Formula, Space group, Theory, Result
Zn₃InGaO₆, "R3m, #160", MACE-MPA-0 (machine-learned potential), unit-cell volume (hexagonal axes) 406.9 Å³; number of formula units Z 3
rock-salt SnTe, "Fm3̄m, #225", PBEsol, unit-cell volume (8 atoms) 247.3 Å³; volume per atom 30.91 Å³